Simulation summary

formula & space group & functional & magnetization M [μB/atom] \\
\hline
Fe$_2$(C$_2$O$_4$)(HPO$_4$)$_2$·4H$_2$O & P2$_1$/c, No. 14 & r²SCAN+U+rVV10 & 0.0 \\